Computed values

compound; symmetry; system; functional; result; expt.
monoclinic NaGe2MoO6; C2/c, No. 15; -; r²SCAN+rVV10; magnetization M 0.3 μB/atom; -
tetragonal Al8CuPt3; I4/mmm, No. 139; -; r²SCAN, for the best-conducting or the mean polarisation; lowest plasmon resonance energy (max-conductivity or avg. polarization) 2.87 eV; -
cubic NiW3; Pm-3m, No. 221; -; DFT (PBEsol); "lowest zone-centre optic mode frequency (negative when imaginary) 152.5 1/cm; electron-phonon coupling constant λ 0.598; conduction-electron mean free path at 300 K 4.941 nm"; -
orthorhombic Co3Cs2S4; Ibam, No. 72; transition: Néel; r²SCAN fit to orders; θ_CW (fit to energies of magnetic configurations) -920 K; -
orthorhombic HgTlF3; Cmcm, No. 63; -; r2SCAN meta-GGA; "ρ 8.68 g/cm3; decomposition energy (negative if stable) 30 meV atom⁻¹; cohesive energy (E_coh) 2.76 eV atom⁻¹"; -
B19 IrW; Pmma, No. 51; -; DFT (PBE); K_0 335 GPa; -
(110) monoclinic CoFe2Mn2 surface; C2/m, No. 12; t_film = 11.1 Å; DFT (PBEsol); calculated VBM–CBM gap 0.0 eV; -
orthorhombic Cu4AsTe3; Cmm2, No. 35; -; r2SCAN meta-GGA; "ρ 6.57 g/cm3; cohesive energy (E_coh) 3.16 eV atom⁻¹; electronic density of states at the Fermi level N(E_F) 0.317 per eV per atom"; -
BaAl2; P4/nmm; -; r2SCAN meta-GGA; magnetization M 0.0 μB/atom; -
rhombohedral CdSrO2; R-3m, No. 166; -; r2SCAN meta-GGA; electron band mass 0.30 m_e; -
orthorhombic mercury(II) selenide (HgSe); Pnma, No. 62; -; optB86b-vdW; enthalpy of formation -0.1 eV atom⁻¹; HgSe (cubic, F-43m): formation enthalpy = -59 kJ/mol
monoclinic Fe6Na5Ge2As4; Cm, No. 8; -; r2SCAN meta-GGA; cell volume per atom 20 A^3/atom; -
orthorhombic lithium metagallate (LiGaO2); Cmc2_1, No. 36; spin-unpolarized; r2SCAN meta-GGA; enthalpy of formation -2.1 eV atom⁻¹; -
TaVC2; P-6m2; -; r2SCAN meta-GGA; "ρ 8.923 g/cm3; avg. NN distance r_NN 2.073 Å; lattice parameter along the a axis 3.591 Å; c-axis length 4.264 Å; avg. NN distance at the V site (5 neighbors) 2.097 Å"; -
triclinic AuBiO3; P-1, No. 2; -; r²SCAN+D4; magnetization M 0.0 μB/atom; -
tetragonal zirconium(IV) oxide; -; uniaxial [110] strain of +1%; DFT (PBE); "strain energy E_s 1.322 meV atom⁻¹; stress along the uniaxial loading direction (positive for tension) 3.871 GPa"; -
YZrNbN3; P3m1; wavelength: 633, thickness: 10; PBEsol, for the best-conducting or the mean polarisation; lowest plasmon resonance energy (max-conductivity or avg. polarization) 14.22 eV; -
(010) monoclinic Ga4As3Sb surface; Cm, No. 8; t_film = 8.2 Å; DFT (PBEsol); calculated VBM–CBM gap 1.2 eV; GaAs0.75Sb0.25 (alloy, F-43m): band gap = 1.08 eV (film, 300 K, photoemission)
orthorhombic PtSrH4; Immm, No. 71; -; DFT (PBEsol); enthalpy of formation -0.6 eV atom⁻¹; -
ferroelectric lithium metatantalate; R3c, No. 161; Pb at the Li position, 1 in every 8 substituted; DFT (PBEsol); "calculated max. energy gap near E_F 2.409 eV; calculated E_LUMO − E_HOMO 0.000 eV"; undoped LiTaO3 (R3c): band gap = 4.7 eV
monoclinic MoCs3F6; P2_1/c, No. 14; -; DFT (PBE); "largest atom-resolved magnetic moment 1.71 Bohr magnetons; μ_0M_s 0.00 T; energy of the lowest non-ferromagnetic order relative to the ferromagnetic state 0.0 meV per magnetic atom"; -
HgTl3; Pm-3m; -; r2SCAN meta-GGA; "ρ 11.74 g/cm3; decomposition energy (negative if stable) 37 meV atom⁻¹; cohesive energy (E_coh) 1.65 eV atom⁻¹; electronic density of states at the Fermi level N(E_F) 0.62 per eV per atom"; -
rhombohedral MnCo3Ni4O8; R-3m, No. 166; -; r2SCAN meta-GGA; enthalpy of formation -1.2 eV atom⁻¹; -
trigonal RuTc2C; P-3m1, No. 164; -; r2SCAN meta-GGA; magnetization M 0.0 μB/atom; -